r²SCAN+rVV10 gives amorphous La0.44Ta0.25Si0.21Hf0.1O1.905 (remark: a learned potential made the glass; this method failed its lab check; its conductivities tend to be low) a Allen-Feldman thermal conductivity at 300 K of 0.618 W/(m K) and a thermal diffusivity at 300 K of 0.292 mm²/s.